BaLaSn2 (Cmcm) by r²SCAN => electron occupation of the 5p subshell per barium atom 6.0, DOS-weighted average of E − E_F over occupied Ba 5p states -14.20 eV, electron occupation of the 5d subshell per lanthanum atom 2.2, DOS-weighted average of E − E_F over occupied La 5d states -1.87 eV, electron occupation of the 4f subshell per lanthanum atom 0.1, DOS-weighted average of E − E_F over occupied La 4f states -1.48 eV
CoGa3 on 3C-SiC(110) by r²SCAN with HSE06 band edges (remark: this method failed its lab check) => Schottky barrier height for electrons 0.78 eV, Schottky barrier height for holes 1.44 eV
YCoP (I4_1md, no. 109) by r²SCAN => modulus of rigidity 61.8 GPa, tensile modulus 159 GPa, Poisson's coefficient ν 0.29, ρ 5.91 g/cc, bulk modulus B 126 GPa, universal anisotropy index A^U 0.05
Cu2RuCl6 (R-3, no. 148) by r²SCAN+rVV10 => (ρλ)_max (worst transport axis) 178 ×10⁻¹⁶ Ω m², spin polarisation of the current -100 %
SrPdO3 (Pnma), carriers: electrons by HSE => minimum vertical separation between the two lowest conduction bands near the CBM (HSE06, up to 5 eV) 0.00 eV, limited electron density-of-states effective mass (HSE06) 2.24 m₀
BaLa2S4 (Pnma, no. 62) by r²SCAN+rVV10 => energy above the convex hull 0.0 meV atom⁻¹, E_coh per atom 5.81 eV atom⁻¹, ρ 4.65 g/cc; vs observed: BaLa2S4 (Th3P4 type, I-43d): density 5.09 g/cm³ (X-ray density)
YSc3Cu4 (P4/mmm, no. 123) by GGA-PBEsol => atomic volume 17.4 A^3/atom
Mn2Fe5Si8O24 (Pnnm, no. 58) by r²SCAN+U => atomic volume 11.8 A^3/atom